Simulation summary

intermetallic Au4InGaSn2 (Imma); DFT (r2SCAN); cell volume per atom 22 A^3/atom
Cr3CoAs4 (P2/m); DFT (r2SCAN); cell volume per atom 16 A^3/atom
RbCd4P2As (R-3m); MS-PBEl; cell volume per atom 27 A^3/atom
rubidium strontium plutonium iodide (RbSrPu2I8) (P2/m); r2SCAN+U; cell volume per atom 48 A^3/atom